formula	space group	theory	remark	r2SCAN energy of H$_{2}$ fragments coadsorbed on neighboring sites [eV]
(001)-oriented ThCr2Si2-type SrCo$_{2}$Si$_{2}$ surface	I4/mmm	r2SCAN	on (001), next to Si and Sr	0.44